1. Sc₄MgRhIr₂ (space group No. 166): r²SCAN reflectance (450 nm) 34 %, reflectance (550 nm) 47 %, reflectance (633 nm) 58 %, reflectance (650 nm) 58 %
2. Cu₅Ge (space group No. 155): r²SCAN reflectance (450 nm) 62 %, reflectance (550 nm) 65 %, reflectance (633 nm) 74 %, reflectance (650 nm) 76 %
3. SrMg2ZnIn4 (space group R-3m): r²SCAN reflectance (450 nm) 77 %, reflectance (550 nm) 78 %, reflectance (633 nm) 76 %, reflectance (650 nm) 76 %
4. Mg₅RhPd₄ (space group No. 123): r²SCAN reflectance (450 nm) 55 %, reflectance (550 nm) 61 %, reflectance (633 nm) 66 %, reflectance (650 nm) 69 %
5. YMgAg₄Al₂ (space group No. 166): r²SCAN reflectance (450 nm) 50 %, reflectance (550 nm) 48 %, reflectance (633 nm) 67 %, reflectance (650 nm) 70 %
6. Ba₂Pt₂Zn (space group No. 43): r²SCAN reflectance (450 nm) 39 %, reflectance (550 nm) 41 %, reflectance (633 nm) 47 %, reflectance (650 nm) 48 %
7. Pt₄AgB (space group No. 15): r²SCAN reflectance (450 nm) 51 %, reflectance (550 nm) 58 %, reflectance (633 nm) 62 %, reflectance (650 nm) 63 %
8. Mg₃Cu₄Ga₄ (space group No. 71): r²SCAN reflectance (450 nm) 68 %, reflectance (550 nm) 72 %, reflectance (633 nm) 75 %, reflectance (650 nm) 76 %
9. Pt2Ag3Zn4 (space group C2/m): r²SCAN reflectance (450 nm) 48 %, reflectance (550 nm) 77 %, reflectance (633 nm) 81 %, reflectance (650 nm) 81 %
10. Zr₂Tc (space group No. 63): r²SCAN reflectance (450 nm) 55 %, reflectance (550 nm) 54 %, reflectance (633 nm) 52 %, reflectance (650 nm) 53 %
11. MgPdZnGa₂ (space group No. 11): r²SCAN reflectance (450 nm) 66 %, reflectance (550 nm) 61 %, reflectance (633 nm) 64 %, reflectance (650 nm) 65 %
12. CaAgIn6 (space group P4/mmm): r²SCAN reflectance (450 nm) 72 %, reflectance (550 nm) 70 %, reflectance (633 nm) 68 %, reflectance (650 nm) 69 %
13. Ca₂InSbN (space group No. 123): r²SCAN reflectance (450 nm) 56 %, reflectance (550 nm) 49 %, reflectance (633 nm) 41 %, reflectance (650 nm) 39 %
14. LaYBiTe (space group R3m): r2SCAN+rVV10 reflectance (450 nm) 36 %, reflectance (550 nm) 33 %, reflectance (633 nm) 29 %, reflectance (650 nm) 28 %
15. Ta₂W₅Mo (space group No. 55): r²SCAN reflectance (450 nm) 53 %, reflectance (550 nm) 53 %, reflectance (633 nm) 58 %, reflectance (650 nm) 59 %
16. Ca3ZnAl4 (space group Pmmn): r²SCAN reflectance (450 nm) 52 %, reflectance (550 nm) 57 %, reflectance (633 nm) 57 %, reflectance (650 nm) 57 %
17. BiInSbO₆ (space group No. 102): r²SCAN reflectance (450 nm) 14 %, reflectance (550 nm) 19 %, reflectance (633 nm) 15 %, reflectance (650 nm) 15 %
18. Y₂MgNi₂ (space group No. 127): r²SCAN reflectance (450 nm) 60 %, reflectance (550 nm) 59 %, reflectance (633 nm) 63 %, reflectance (650 nm) 64 %
19. Ag₂AsTeS₄ (space group No. 1): r2SCAN+rVV10 reflectance (450 nm) 28 %, reflectance (550 nm) 27 %, reflectance (633 nm) 26 %, reflectance (650 nm) 26 %
20. Hf4Zn3Ga (space group Pmmm): r²SCAN reflectance (450 nm) 51 %, reflectance (550 nm) 51 %, reflectance (633 nm) 53 %, reflectance (650 nm) 53 %
21. Ta₂Mn₃Al (space group No. 194): r²SCAN reflectance (450 nm) 53 %, reflectance (550 nm) 55 %, reflectance (633 nm) 59 %, reflectance (650 nm) 59 %
22. MgPd₅Ga₂ (space group No. 139): r²SCAN reflectance (450 nm) 59 %, reflectance (550 nm) 67 %, reflectance (633 nm) 67 %, reflectance (650 nm) 67 %
23. YRhCuAu (space group No. 47): r²SCAN reflectance (450 nm) 58 %, reflectance (550 nm) 59 %, reflectance (633 nm) 59 %, reflectance (650 nm) 59 %
24. Y₂Ni₂Rh₅Zn (space group No. 127): r²SCAN reflectance (450 nm) 57 %, reflectance (550 nm) 62 %, reflectance (633 nm) 67 %, reflectance (650 nm) 67 %
25. VCr₂Mn (space group No. 216): r²SCAN reflectance (450 nm) 54 %, reflectance (550 nm) 57 %, reflectance (633 nm) 54 %, reflectance (650 nm) 53 %
26. Ti₂Co₂CuAl₅ (space group No. 127): r²SCAN reflectance (450 nm) 52 %, reflectance (550 nm) 53 %, reflectance (633 nm) 59 %, reflectance (650 nm) 60 %
27. ScMgAg (space group Pnma): r²SCAN reflectance (450 nm) 49 %, reflectance (550 nm) 58 %, reflectance (633 nm) 67 %, reflectance (650 nm) 68 %
28. PdAu₂Sn₂ (space group No. 15): r²SCAN reflectance (450 nm) 66 %, reflectance (550 nm) 71 %, reflectance (633 nm) 70 %, reflectance (650 nm) 70 %
29. CaLa₄As₅ (space group No. 71): r2SCAN+rVV10 reflectance (450 nm) 27 %, reflectance (550 nm) 28 %, reflectance (633 nm) 27 %, reflectance (650 nm) 28 %
30. NbRu₆Ga₅ (space group No. 65): r²SCAN reflectance (450 nm) 50 %, reflectance (550 nm) 47 %, reflectance (633 nm) 40 %, reflectance (650 nm) 40 %
31. WMo (space group No. 12): r²SCAN reflectance (450 nm) 56 %, reflectance (550 nm) 57 %, reflectance (633 nm) 58 %, reflectance (650 nm) 58 %
32. MgAg₄Ga (space group No. 123): r²SCAN reflectance (450 nm) 76 %, reflectance (550 nm) 73 %, reflectance (633 nm) 71 %, reflectance (650 nm) 72 %